Computed values

Task: estimate the r²SCAN result for amorphous Ir$_{10}$N$_{40}$Zr$_{50}$ (remark: a learned potential made the glass).
Answer: DC electrical resistivity at 300 K in the Kubo–Greenwood formalism 403 μΩ-cm

Q: What does r²SCAN give for amorphous W$_{30}$Ni$_{25}$Ta$_{20}$P$_{25}$ (at.%) (remark: a learned potential made the glass)?
A: The DC electrical resistivity at 300 K in the Kubo–Greenwood formalism is 194 μΩ-cm.